Calculated properties

When tetragonal NiRuAl2 (P4/mmm) is calculated with DFT (r2SCAN), the conventional cell volume is 50.33 Å³ and the number of atoms in the cell is 4.

We ran r2SCAN+rVV10 on monoclinic In(NH3)2F3 (C2/m) and found that its conventional cell volume is 220.8 Å³ and its number of formula units Z is 2.

When Zr15Co13Bi15 (Imm2) is calculated with DFT (r2SCAN), the conventional cell volume is 1760 Å³ and the number of atoms in the cell is 86.

We ran DFT (PBE) on NaTlI2 (P4/mmm) and found that its conventional cell volume is 145.7 Å³, its number of atoms in the cell is 4 and its volume per atom is 36.42 Å³.

When tetragonal Zr2MoAg (P4/mmm) is calculated with DFT (PBEsol), the conventional cell volume is 75.20 Å³ and the number of formula units Z is 1.

When cubic Pd16S7 (I-43m) is calculated with DFT (PBEsol), the conventional cell volume is 702.4 Å³ and the number of atoms in the cell is 46.

We ran DFT (r2SCAN) on orthorhombic Ca2CuCoN2 (Pmmm) and found that its conventional cell volume is 90.18 Å³ and its number of formula units Z is 1.

When Ag3NbO4 (I-42m) is calculated with DFT (PBEsol), the conventional cell volume (Z = 2) is 253.2 Å³.

When rhombohedral Hf3Zr2C4N (R3m) is calculated with DFT (r2SCAN), the conventional cell volume (hexagonal axes, 30 atoms) is 376.7 Å³ and the volume per atom is 12.56 Å³.

When tetragonal CaAuZn2Pb (I4mm) is calculated with MACE-MPA-0 (machine-learned potential), the conventional cell volume (10 atoms) is 231.3 Å³.

When monoclinic La4PdSe2S (P2/m) is calculated with r2SCAN+rVV10, the conventional cell volume is 219.6 Å³ and the number of formula units Z is 1.

When monoclinic KHf2S4 (P2/m) is calculated with r2SCAN+rVV10, the conventional cell volume (7 atoms) is 171.8 Å³ and the volume per atom is 24.55 Å³.

We ran r2SCAN+U on BaMn2Fe4O11 (Cc) and found that its conventional cell volume is 784.8 Å³, its number of formula units Z is 4 and its volume per atom is 10.90 Å³.

We ran DFT (PBEsol) on scheelite-type hafnium(IV) silicate (I4_1/a) and found that its conventional cell volume is 231.9 Å³ and its number of atoms in the cell is 24.

When hexagonal CaNb4O11 (P6_322) is calculated with DFT (r2SCAN), the conventional cell volume is 413.4 Å³ and the number of formula units Z is 2.

We ran DFT (PBE) on orthorhombic Mg2TeS (Pna2_1) and found that its conventional cell volume is 451.2 Å³ and its number of formula units Z is 4.

When Pb2GeSn (Pmm2) is calculated with DFT (PBEsol), the conventional cell volume is 278.9 Å³, the number of formula units Z is 2 and the volume per atom is 34.86 Å³.

We ran rVV10 on Sn2S3Se (Pmn21) and found that its conventional cell volume (12 atoms) is 295.2 Å³.

We ran DFT (PBEsol) on orthorhombic Nb2Co3Al (Cmmm) and found that its conventional cell volume (12 atoms) is 155.1 Å³.

We ran r2SCAN+rVV10 on monoclinic SrPb2I6 (C2/m) and found that its conventional cell volume (18 atoms) is 783.9 Å³.

We ran MACE-MPA-0+D3(BJ) (machine-learned potential) on tetragonal AuCuBi2O2S2 (P-4m2) and found that its conventional cell volume is 133.8 Å³ and its number of atoms in the cell is 8.

We ran SOGGA on orthorhombic Hg3ZnSe4 (Amm2) and found that its conventional cell volume is 430.4 Å³ and its number of formula units Z is 2.

When fcc metallic silver is calculated with DFT-LDA, the conventional cell volume (4 atoms) is 65.18 Å³.

When D03 triiron silicide is calculated with DFT (r2SCAN) (remark: doubtful), the conventional cell volume is 177.7 Å³, the number of formula units Z is 4 and the volume per atom is 11.10 Å³.